DFT results

- tetragonal In2BiTe (P4/mmm): r2SCAN density of states within about 0.2 eV of the Fermi level 0.358 states/eV per atom, mean Fermi velocity 9.922 10⁵ m/s
- Y4O (Pm-3m), on the lattice of La4O: PBEsol (remark: doubtful) density of states within about 0.2 eV of the Fermi level 1.403 states/eV per atom
- monoclinic PdAuCu3 (C2/c), [010]–[100] shear strain: +4.5%: HSE06 density of states within about 0.2 eV of the Fermi level 0.227 states/eV per atom
- VTe2 (P-6m2), on the lattice of MoTe2: TPSS density of states within about 0.2 eV of the Fermi level 0.272 states/eV per atom, spin polarisation near the Fermi level 2.48 %, largest spin moment on one atom 0.987 μB